Computed values

Compound; Space group; Method; Result
YbP; Fm-3m; PBE+D3; unit cell volume (Z = 4) 168.9 Å³
CoTe; P63/mmc; r2SCAN; "unit cell volume 74.64 Å³; number of formula units Z 2"
tetragonal Ca1 Ga2 Pt2; P4/nmm, tetragonal; r2SCAN+rVV10; "unit cell volume 183.3 Å³; number of formula units Z 2"
Cs3Ge2Cl7; I4/mmm; r2SCAN+rVV10; "unit cell volume (Z = 2) 750.0 Å³; volume per atom 31.25 Å³"
tetragonal Rh3 Ti1 Y2; P4/mmm, tetragonal; LDA; "unit cell volume (6 atoms) 103.2 Å³; volume per atom 17.20 Å³"
tetragonal Ba1 Cd2 Mg1 O4; P4/mmm, tetragonal; PBEsol; unit cell volume (Z = 1) 121.9 Å³
orthorhombic Bi1 O5 Rh1 Zn2; Cmcm, orthorhombic; r2SCAN+rVV10; unit cell volume (144 atoms) 1752 Å³
La2InCd; P4/mmm; r2SCAN; "unit cell volume 123.2 Å³; number of atoms in the cell 4; volume per atom 30.81 Å³"
monoclinic O8 Pb1 Sr1 Zr3; Cm, monoclinic; MACE-MPA-0 (machine-learned potential); "unit cell volume 420.5 Å³; number of formula units Z 2; volume per atom 16.17 Å³"
trigonal S4 Sb1 Sc5 Te5; P3m1, trigonal; r2SCAN+D3(BJ); unit cell volume (Z = 1) 396.2 Å³
trigonal ordered Ge0.5625Si0.4375; P3m1, trigonal; Tersoff (force field); "unit cell volume (16 atoms) 343.0 Å³; volume per atom 21.44 Å³"
trigonal Se5 Sn3; P-3m1, trigonal; r2SCAN+rVV10; "unit cell volume (Z = 2) 427.8 Å³; volume per atom 26.74 Å³"
hexagonal S2 Si1; P63/mmc, hexagonal; LDA; "unit cell volume 102.5 Å³; number of atoms in the cell 6"
monoclinic Br7 Os1 S1; Cm, monoclinic; r2SCAN+rVV10; "unit cell volume 546.7 Å³; number of atoms in the cell 18"
rhombohedral Cl1 H1 O1 Th1; R-3m, rhombohedral; SevenNet-0+D3(BJ) (machine-learned potential); "unit cell volume (hexagonal axes) 397.2 Å³; number of formula units Z 6"
Sr2ZrHfO6; Fm-3m; r2SCAN; "unit cell volume 562.8 Å³; number of formula units Z 4; volume per atom 14.07 Å³"